Simulation summary

Y2AlInO6 (space group #8) by r2SCAN+rVV10 → unit cell volume 760.3 Å³, number of formula units Z 6